With the Bethe-Salpeter equation (on r²SCAN's bands, from G0W0's gap), we obtain for Rb3SbF6 (space group P21/c) (gap: G0W0) a calculated optical gap (first bright exciton, based on the G₀W₀ band gap) of 5.41 eV.